Calculated properties

CoCrAs2 (Pmn21) by PBEsol => unit cell volume 110.0 Å³, number of atoms in the cell 8, volume per atom 13.75 Å³
rhombohedral bismuth(III) telluride (R-3m) by rVV10 => unit cell volume (hexagonal axes, Z = 3) 542.0 Å³, volume per atom 36.13 Å³
Ti8PdCu3 (P4/mmm) by r²SCAN => unit cell volume 184.8 Å³, number of atoms in the cell 12, volume per atom 15.40 Å³
LiLa7Ta7IO32 (P1) by r²SCANh => unit cell volume (Z = 1) 649.4 Å³
monoclinic arsenic(III) telluride by LDA => unit cell volume 534.5 Å³, number of atoms in the cell 20
La2YCo (Pnma) by r²SCAN => unit cell volume 462.7 Å³, number of formula units Z 4
Cu3Zn3In (P21/m) by r²SCAN => unit cell volume 996.8 Å³, number of formula units Z 10, volume per atom 14.24 Å³
Ti3WCoAl5 (P4mm) by EAM (force field) (remark: doubtful: it relaxed to a cell whose proportions differ from the given one's by over 8%) => unit cell volume 166.6 Å³, number of atoms in the cell 10
AgScSiSe4 (I-4) by WC => unit cell volume 346.2 Å³, number of atoms in the cell 14
Li3FeO4 (I-43m) by r²SCAN+U => unit cell volume 524.2 Å³, number of atoms in the cell 64
Mg4Ge2SnSiN8 (P1) by MACE-MPA-0 (machine-learned potential) => unit cell volume 198.2 Å³, number of atoms in the cell 16
SrAg4AsSb (R3m) by PBE+D4 => unit cell volume (hexagonal axes) 457.6 Å³, number of formula units Z 3, volume per atom 21.79 Å³
TiNbMo4 (P-3m1) by r²SCAN => unit cell volume 95.72 Å³, number of atoms in the cell 6
RbNa2Bi (Pmmn) by r²SCAN+rVV10 => unit cell volume 297.4 Å³, number of formula units Z 2
perovskite NaWO3 by r²SCAN => unit cell volume (Z = 1) 58.25 Å³, volume per atom 11.65 Å³
Ti3MoN2 (C2/m) by PET-OMat-S (machine-learned potential) => unit cell volume 301.3 Å³, number of atoms in the cell 24
HfWO5 (I4mm) by SevenNet-l3i5 (machine-learned potential) => unit cell volume (Z = 2) 277.8 Å³, volume per atom 19.84 Å³
Ga6PAs3Sb2 (P3m1) by PET-OMat-S (machine-learned potential) => unit cell volume (Z = 1) 304.4 Å³
Ag5Ge (R32) by PBEsol => unit cell volume (hexagonal axes, Z = 3) 300.6 Å³
Co2NiSi6 (P-3m1) by PET-OMAD-S (machine-learned potential) => unit cell volume 113.4 Å³, number of atoms in the cell 9
Rb3LaEr2Te6 (C2/m) by r²SCAN+rVV10 => unit cell volume 900.5 Å³, number of formula units Z 2
Cu4P3Se4 (P-1) by r²SCAN => unit cell volume 441.0 Å³, number of atoms in the cell 22, volume per atom 20.05 Å³
Hf2Ti3Ir (R-3m) by SCAN+rVV10 => unit cell volume (hexagonal axes) 315.1 Å³, number of formula units Z 3
Pd3Au (I4/mmm) by OFR2 => unit cell volume 121.9 Å³, number of atoms in the cell 8
CdMg2ZnSeTe3 (Amm2) by HSE06 => unit cell volume 498.3 Å³, number of formula units Z 2, volume per atom 31.14 Å³
CdZnS2 (Pna21) by r²SCAN => unit cell volume 356.6 Å³, number of formula units Z 4
Ni5AuAgIn5 (Cm) by PBEsol => unit cell volume 415.4 Å³, number of atoms in the cell 24, volume per atom 17.31 Å³
Al3GaN2As2 (Amm2) by PBEsol => unit cell volume (16 atoms) 252.4 Å³
Ti3Nb3Ir2 (Pmm2) by r²SCAN => unit cell volume (8 atoms) 130.4 Å³
Bi2S2Te (Immm) by LDA => unit cell volume (10 atoms) 308.7 Å³
ZrHfSe4 (I-4m2) by PBEsol => unit cell volume 303.5 Å³, number of formula units Z 2, volume per atom 25.29 Å³
RbNi3Sn5 (P6/mmm) by PBE => unit cell volume (Z = 1) 233.5 Å³